DFT results

According to the RPA on the spins' coupling (on r2SCAN+U's orbitals), CrSO4F [C2/c, #15] has a lead of parallel spins by the RPA of -5 meV per magnetic atom.